Calculations on AlVO3 (space group R3c) (start: HSE06) with spin-polarised G0W0@HSE06 yield an energy of the lowest unoccupied d state relative to the CBM (G0W0 on HSE06) of 0.00 eV.